DFT results

Within r²SCAN with HSE06 band edges, a F_O center in AlGaAg₂O₄ (P3̄m1, trigonal) (2d site at (1/3, 2/3, 0.08)) is found to have a transition level above valence band (+1/0) of 2.37 eV and a transition level below conduction band (+1/0) of 0.06 eV.